Li8Nb2O9 in P-1; r2SCAN; Bader partial charge averaged over Li sites: 0.90 e; Bader partial charge averaged over Nb sites: 2.82 e; Bader partial charge averaged over O sites: -1.42 e
CaBe2Ge2 in No. 129; r2SCAN; Bader partial charge averaged over Ca sites: 1.38 e; Bader partial charge averaged over Be sites: 1.39 e; Bader partial charge averaged over Ge sites: -2.08 e
Sr2Cu2CoO7 in No. 1; r2SCAN+U; Bader partial charge averaged over Sr sites: 1.62 e; Bader partial charge averaged over Cu sites: 1.30 e; Bader partial charge averaged over Co sites: 1.60 e; Bader partial charge averaged over O sites: -1.06 e
cesium hexabromotantalate(V) in No. 216; r2SCAN+rVV10; Bader partial charge averaged over Cs sites: 0.86 e; Bader partial charge averaged over Ta sites: 2.33 e; Bader partial charge averaged over Br sites: -0.53 e
Ag2HgSnTeSe3 in No. 8; r2SCAN+rVV10; Bader partial charge averaged over Ag sites: 0.28 e; Bader partial charge averaged over Hg sites: 0.36 e; Bader partial charge averaged over Sn sites: 1.15 e; Bader partial charge averaged over Te sites: -0.27 e; Bader partial charge averaged over Se sites: -0.60 e
Ca2Rh3Al in No. 166; r2SCAN; Bader partial charge averaged over Ca sites: 1.31 e; Bader partial charge averaged over Rh sites: -1.38 e; Bader partial charge averaged over Al sites: 1.51 e
Sc2RhGa3 in No. 194; r2SCAN; Bader partial charge averaged over Sc sites: 1.47 e; Bader partial charge averaged over Rh sites: -1.48 e; Bader partial charge averaged over Ga sites: -0.49 e
Ti2MnCu in P4/mmm; r2SCAN; Bader partial charge averaged over Ti sites: 1.11 e; Bader partial charge averaged over Mn sites: -1.01 e; Bader partial charge averaged over Cu sites: -1.22 e
Sc4RuPd2Sn in R-3m; r2SCAN; Bader partial charge averaged over Sc sites: 1.53 e; Bader partial charge averaged over Ru sites: -1.90 e; Bader partial charge averaged over Pd sites: -1.47 e; Bader partial charge averaged over Sn sites: -1.26 e
Na4ScIn3S8 in No. 166; r2SCAN; Bader partial charge averaged over Na sites: 0.86 e; Bader partial charge averaged over Sc sites: 1.92 e; Bader partial charge averaged over In sites: 1.47 e; Bader partial charge averaged over S sites: -1.22 e
CrSbO2F6 in No. 2; r2SCAN+U+rVV10; Bader partial charge averaged over Cr sites: 2.31 e; Bader partial charge averaged over Sb sites: 3.31 e; Bader partial charge averaged over O sites: -0.93 e; Bader partial charge averaged over F sites: -0.63 e
TiFe2Pd6 in No. 69; r2SCAN; Bader partial charge averaged over Ti sites: 1.59 e; Bader partial charge averaged over Fe sites: 0.76 e; Bader partial charge averaged over Pd sites: -0.52 e